First-principles data

We ran optB88-vdW on elpasolite ScNaK2F6 (Fm-3m) and found that its volume of the unit cell is 601.2 Å³ and its number of atoms in the cell is 40. We ran PBEsol on ZnCdMg2O4 (P3m1) and found that its volume of the unit cell is 102.8 Å³ and its number of formula units Z is 1. We ran SevenNet-0 (machine-learned potential) on Sc2OSSe (P63mc) and found that its volume of the unit cell (10 atoms) is 181.8 Å³ and its volume per atom is 18.18 Å³. We ran r2SCAN on ScGeO (P4/nmm) and found that its volume of the unit cell (6 atoms) is 93.78 Å³. When Mg4Ca2P3Cl3 (P-3) is calculated with HSE06, the volume of the unit cell is 587.0 Å³, the number of formula units Z is 2 and the volume per atom is 24.46 Å³. When CaSnMoO6 (P312) is calculated with PET-OMat-S (machine-learned potential), the volume of the unit cell (9 atoms) is 124.2 Å³. We ran MACE-MPA-0 (machine-learned potential) on ZnSc2O4 spinel and found that its volume of the unit cell is 685.9 Å³, its number of formula units Z is 8 and its volume per atom is 12.25 Å³. We ran LDA on In2YRbI6 (R3) and found that its volume of the unit cell (hexagonal axes) is 1271 Å³ and its number of formula units Z is 3.